Simulation summary

With HSE06, we obtain for Mg on Hf's site next to Y on Zr's site in HfZrO4 (Pc) (an ordered alloy) a metastable (−/2−) defect level above the top of the valence band of 1.35 eV, a metastable (−/2−) defect level below the bottom of the conduction band of 4.23 eV, a metastable (2−/3−) defect level above the top of the valence band of 1.32 eV and a metastable (2−/3−) defect level below the bottom of the conduction band of 4.26 eV. Calculations on V_Se in ordered MoSe1.5S0.5 (P-6m2, hexagonal) (Wyckoff position 2g (0, 0, 0.31), chemical potential limit giving the lowest defect formation energy) with r²SCAN+rVV10 with HSE06 band edges (remark: further charges may be stable) yield a ΔHf (EF = E_VBM + Eg/2) of 1.77 eV. Calculations on La on Hf's site next to Nb on Hf's site in monoclinic HfO2 (P21/c) with HSE06 yield a (−/2−) defect level above the top of the valence band of 4.76 eV and a (−/2−) defect level below the bottom of the conduction band of 0.92 eV. With r²SCAN and r²SCAN+rVV10, we obtain for SrZnSnSe4 (Ama2) (remark: signs depend on the cell's orientation) an electronic part of the linear electro-optic coefficient r51 of -2.80 pm/V, an electronic part of the linear electro-optic coefficient r42 of 2.80 pm/V, an electronic part of the linear electro-optic coefficient r23 of 3.30 pm/V, an electronic part of the linear electro-optic coefficient r13 of -3.62 pm/V and an electronic part of the linear electro-optic coefficient r33 of 0.33 pm/V. With r2SCAN, we obtain for BaZn2(PO4)2 (P21/c) a shear elastic modulus of 23.5 GPa, a Young modulus of 62.5 GPa, a Poisson's ratio of 0.33, a mass per unit volume of 3.96 g/cc, a bulk modulus (K) of 60.8 GPa and an A^U of 0.84. With r2SCAN, we obtain for NbO6Sr3 (P21/c, monoclinic) a net magnetic moment μ of 0.10 μB per atom. Calculations on a NbO/InGaAs2 (110) stack with r²SCAN with HSE06 band edges (remark: this method failed its lab check) yield an electron Schottky barrier of -0.28 eV and a hole Schottky barrier of 0.80 eV. Calculations on Ag2GeRb2Se4 (Fddd, orthorhombic) with r²SCAN+rVV10 yield a 4p orbital population per Rb atom (occupied states) of 6.0, a centroid of the occupied Rb 4p PDOS (E_VBM = 0) of -10.47 eV, a 4d orbital population per Ag atom (occupied states) of 9.8, a centroid of the occupied Ag 4d PDOS (E_VBM = 0) of -3.25 eV, a 4s orbital population per Ge atom (occupied states) of 1.3 and a centroid of the occupied Ge 4s PDOS (E_VBM = 0) of -9.15 eV.